DFT results

At the DFT (r2SCAN) level, Hf3Co4Si4 (space group Immm) shows a saturation magnetization of 0.15 T and a spin polarization P at the Fermi energy of -1 %.